DFT results

With DFT (r2SCAN), we obtain for HfZr₃O₈ (Cmmm) a cell volume of 261.8 Å³ and a number of atoms in the cell of 24.
Calculations on Ir₄Cu₅Pd (P2/m) with DFT (PBEsol) yield a cell volume of 129.8 Å³, a number of atoms in the cell of 10 and a volume per atom of 12.98 Å³.
With DFT (r2SCAN), we obtain for Tm₄B₃C₄ (P-1) a cell volume (11 atoms) of 142.2 Å³ and a volume per atom of 12.93 Å³.
With r2SCAN+U, we obtain for In₃MoF₆ (Fm-3m) a cell volume of 766.4 Å³, a number of atoms in the cell of 40 and a volume per atom of 19.16 Å³.
Calculations on Ti₂TaW₅ (C2/m) with hybrid DFT (HSE06) yield a cell volume (16 atoms) of 256.8 Å³.
Calculations on BaAu (Pnma) with BEEF-vdW yield a cell volume of 282.7 Å³ and a number of formula units Z of 4.
Calculations on InBr₃ (C2/m) with DFT (r2SCAN) yield a cell volume of 529.3 Å³ and a number of atoms in the cell of 16.
With PET-OMat-S (machine-learned potential), we obtain for hexagonal Mg2Ni (P6222) a cell volume of 305.6 Å³ and a number of atoms in the cell of 18.